First-principles data

compound, space group, method, result
triclinic Al2Ga3Zn, "P-1, no. 2", DFT (r2SCAN), resistivity–mean free path product along the worst axis 7.83 ×10⁻¹⁶ Ω m²
Hf4RhZn3, P4/mmm, DFT (r2SCAN), resistivity–mean free path product along the worst axis 28.9 ×10⁻¹⁶ Ω m²
tetragonal MgPd4Zn2Zr, "P4/mmm, no. 123", DFT (r2SCAN), resistivity–mean free path product along the worst axis 20.6 ×10⁻¹⁶ Ω m²
tetragonal AuBiCa2, "P4/mmm, no. 123", r2SCAN+rVV10, resistivity–mean free path product along the worst axis 53.3 ×10⁻¹⁶ Ω m²
orthorhombic Ga2SrZn, "Pnma, no. 62", DFT (r2SCAN), resistivity–mean free path product along the worst axis 53.7 ×10⁻¹⁶ Ω m²
rhombohedral Cu2Ga4RhSr, "R-3m, no. 166", DFT (r2SCAN), resistivity–mean free path product along the worst axis 273 ×10⁻¹⁶ Ω m²
hexagonal RhTa3Zr2, "P63/mmc, no. 194", DFT (r2SCAN), resistivity–mean free path product along the worst axis 20.5 ×10⁻¹⁶ Ω m²
triclinic Mn8MoNb3, "P1, no. 1", DFT (r2SCAN), resistivity–mean free path product along the worst axis 49.1 ×10⁻¹⁶ Ω m²
tetragonal Ga4La2Pt3Rh, "P-4m2, no. 115", DFT (r2SCAN), resistivity–mean free path product along the worst axis 30.5 ×10⁻¹⁶ Ω m²
monoclinic BiLa4SiTe2, "P2/m, no. 10", r2SCAN+rVV10, resistivity–mean free path product along the worst axis 34.7 ×10⁻¹⁶ Ω m²
orthorhombic Ga3La2Mg, "Fmmm, no. 69", DFT (r2SCAN), resistivity–mean free path product along the worst axis 32.0 ×10⁻¹⁶ Ω m²; degree of transport spin polarisation 12 %
hexagonal Al3Ge2PtSr3, "P-62m, no. 189", DFT (r2SCAN), resistivity–mean free path product along the worst axis 51.4 ×10⁻¹⁶ Ω m²
orthorhombic BaCuMnSe3, "Cmcm, no. 63", DFT (r2SCAN), resistivity–mean free path product along the worst axis 55.1 ×10⁻¹⁶ Ω m²; degree of transport spin polarisation 92 %
monoclinic Co2Ge2La2N, "C2/m, no. 12", DFT (r2SCAN), resistivity–mean free path product along the worst axis 58.4 ×10⁻¹⁶ Ω m²; degree of transport spin polarisation 42 %
tetragonal MgSi2Yb2, "P4/mbm, no. 127", DFT (r2SCAN), resistivity–mean free path product along the worst axis 29.4 ×10⁻¹⁶ Ω m²
Ca3Au5, P-62m, DFT (r2SCAN), resistivity–mean free path product along the worst axis 20.6 ×10⁻¹⁶ Ω m²